First-principles data

compound & symmetry & observed & theory & result \\
\hline
C$_7$H$_5$BrO$_2$ & P2$_1$/c & - & r2SCAN+rVV10 & electric field gradient V$_{zz}$ at Br 75.0 ×10²¹ V/m²; asymmetry parameter of the electric field gradient at Br 0.11; magnitude of e²qQ/h at the Br site 560 MHz; highest-frequency Br NQR line 280 MHz \\
Mg$_6$Ag$_2$Zn & P$\bar{3}$m1 & - & DFT-r2SCAN & unscreened Drude ħω_p 6.86 eV; lowest of the three principal unscreened plasma energies 6.43 eV; position of the lowest plasmon resonance 11.18 eV; localized surface plasmon resonance quality factor −ε$_1$/ε$_2$ at 633 nm 1.4; solar-weighted absorptance of an optically thick sample 19 %; T$_{vis}$ of a 10 nm film 18 % \\
SrYAgTe$_3$ & Cmcm & - & DFT-r2SCAN & lowest zone-center optical phonon frequency (negative if imaginary) 34.20 cm^-1; ε$_∞$ (isotropic average) 7.886; direction-averaged n(0) 2.808 \\
HfNbCN & P4/mmm & - & DFT-r2SCAN & Θ$_D$ (elastic) 609.7 K \\
La$_2$MgGa & Cmcm & - & DFT-r2SCAN & single-crystal elastic constant C44 30.0 GPa; single-crystal elastic constant C55 11.0 GPa; single-crystal elastic constant C66 30.9 GPa \\
perovskite SrHfS$_3$ & - & - & r2SCAN shifted to the HSE06 gap & theoretical optical absorption onset relative to E$_g$ 0.06 eV; optical absorption edge at 10 μm⁻¹ (direct transitions only) 2.68 eV; direct absorption coefficient at 589 nm 0.00 per μm; ideal PCE at 0.5 μm absorber thickness (direct transitions only) 14.5 % \\
MAX-phase Nb$_2$GaC & - & density = 7.73 g/cm³ & DFT-r2SCAN & zero-point lattice expansion ΔV/V 0.45 % of volume; mean atomic volume V$_{at}$ (T = 300 K) 14.57 Å³ per atom; density ρ at T = 300 K 7.62 g cm⁻³; bulk modulus without zero-point or thermal effects 187 GPa; modulus of hydrostatic compression at a temperature of 0 K 184 GPa; modulus of hydrostatic compression at a temperature of 300 K 181 GPa \\
MnFe$_3$In$_4$O$_{12}$ & P$\bar{6}$m2 & - & r2SCAN+U & compression modulus 188 GPa \\